First-principles data

Ca4Ru (space group Ibam, no. 72) by r²SCAN+rVV10 → unit cell volume 671.6 Å³, number of atoms in the cell 20